Within r2SCAN, Ti₃GaC₂ MAX phase is found to have a V/N of 12 Å³ per atom.